Computed values

According to PBEsol+D3, InGa₄PAs₄ (Cm) has a volume of the unit cell of 464.0 Å³ and a number of formula units Z of 2. According to r2SCAN, WO₃ (P6mm) has a volume of the conventional unit cell (Z = 3) of 182.2 Å³ and a volume per atom of 15.18 Å³. According to SG4, In₂Al₂As₃Sb (R3m) has a volume of the unit cell (hexagonal axes) of 642.6 Å³ and a number of formula units Z of 3. According to PBEsol, CaGeSi (R3m) has a volume of the conventional unit cell (hexagonal axes) of 204.5 Å³ and a number of atoms in the cell of 9. At the PET-MAD-S 1.6 (machine-learned potential) level, LaCuAsCl (R3m) shows a volume of the conventional unit cell (hexagonal axes) of 399.8 Å³ and a number of atoms in the cell of 12. According to r2SCAN+rVV10, HoScCl₆ (F222) has a volume of the unit cell (Z = 8) of 1784 Å³ and a volume per atom of 27.87 Å³. At the r2SCAN+rVV10 level, V₃F₇ (C2/c) shows a cell volume (Z = 4) of 478.0 Å³ and a volume per atom of 11.95 Å³. At the r2SCAN level, Sr₄As₂HBr (R-3m) shows a volume of the unit cell (hexagonal axes) of 728.1 Å³, a number of formula units Z of 3 and a volume per atom of 30.34 Å³. According to HSE06, Zr₃Cu₂NiGa₃ (P-62m) has a unit cell volume of 144.5 Å³ and a number of formula units Z of 1. At the r2SCAN level, W₂Al (I4/mcm) shows a volume of the unit cell of 183.2 Å³, a number of formula units Z of 4 and a volume per atom of 15.27 Å³. According to r2SCAN+rVV10, MgNiO₃ (R-3) has a volume of the unit cell (hexagonal axes, Z = 6) of 276.0 Å³ and a volume per atom of 9.200 Å³. According to vdW-DF-cx, MgCd₂ZnTe₄ (Pmm2) has a cell volume V of 260.3 Å³ and a number of formula units Z of 1.